crystal, space group, case, functional, remark, result
monoclinic Pt₄InB, "C2/c, #15", -, r²SCAN, -, formation energy -0.34 eV per atom
trigonal HgZn₅S₅Se, "P3m1, #156", [0001] axis strained uniaxially by -0.8%, M11, -, calculated band gap 6.70 eV
tetragonal Y₃Ru₂, "I4/mmm, #139", -, r²SCAN+rVV10, -, elastic constant (C11) 185 GPa; elastic constant (C12) 35.5 GPa; elastic constant (C13) 47.1 GPa; elastic constant (C33) 98.1 GPa; elastic constant (C44) 29.1 GPa; elastic constant (C66) 27.0 GPa
cubic YRhAgIn, "F4̄3m, #216", -, r²SCAN, -, "electrons per atom (filled shells, Y 4d) 2.1; band centre from the Fermi level (filled shells, Y 4d) -2.59 eV; electrons per atom (filled shells, Rh 4d) 8.5; band centre from the Fermi level (filled shells, Rh 4d) -1.97 eV; electrons per atom (filled shells, Ag 4d) 9.7; band centre from the Fermi level (filled shells, Ag 4d) -5.50 eV"
1T-TaSe₂, -, [112̄0] axis strained uniaxially by +0.8%, r²SCAN+D3(BJ), -, mean transverse strain -0.155 %
Zr4NS, I41md, "(110) surface, 8.4 Å film", HSE06, doubtful: it includes the strain energy of another functional's geometry, surface energy 1.95 J/m²
GaMo3N5, P31m, -, r²SCAN, the magnetic order is undecided, largest atomic moment 0.18 μB; magnetisation 0.01 T; size of the spin polarisation at Fermi level 63 %; lead of parallel spins over the best other order 0.0 meV per magnetic atom
1L-SnS/1L-In2Se3-oct, -, -, r²SCAN+rVV10, "unreliable, as it has next to no gap", binding energy 17.67 meV/Å²; spacing 3.298 Å; interface dipole -0.738 eV
monoclinic MgCrF₄, "C2/c, #15", -, r²SCAN+U, -, rms displacement along one axis at 0 K (Mg) 0.052 Å; rms displacement along one axis at 0 K (Cr) 0.046 Å; rms displacement along one axis at 0 K (F) 0.063 Å
half-Heusler YAuSn, "F4̄3m, #216", temp. 600 K, r²SCAN, -, frequency below which heat is carried in 100 nm grains (50%) 51 cm-1; frequency below which heat is carried in 100 nm grains (90%) 122 cm-1
tetragonal SrCa₂Mg₃, "P4/mmm, #123", -, r²SCAN, "metallic, and in good metals electrons carry most of the heat", bulk over shear modulus 1.80; longitudinal sound speed 4.60 km/s; transverse sound speed 2.60 km/s; mean sound speed 2.89 km/s; Debye temperature 268 K; minimum lattice thermal conductivity 0.53 W/(m K)
trigonal HfZr₂C₃, "P3m1, #156", -, PBEsol, without LO-TO splitting, highest zone-center phonon 663 cm⁻¹
PdAg2Sn4, R-3m, -, PET-OMat-S (machine-learned potential), -, elastic constant C44 11.91 GPa; Poisson's ratio (Hill average) 0.435; longitudinal speed of sound in a polycrystal 2.895 km/s; transverse speed of sound in a polycrystal 0.983 km/s; elastic Debye temperature 115.2 K
α-AgGaO2, R-3m, "Ag vacancy, in equilibrium with the phases into which the crystal would decompose", r²SCAN with HSE06 band edges, -, formation energy with Fermi level in mid gap 1.23 eV
monoclinic TlFeO₂, "P2₁, #4", -, r²SCAN+rVV10, -, density 7.13 g/cm³; energy above competing phases 67 meV/atom; cohesive energy 4.55 eV/atom
Au5GeBi2, Cm, -, r²SCAN, -, mean Bader charge (Au) -0.36 e; mean Bader charge (Ge) 0.55 e; mean Bader charge (Bi) 0.62 e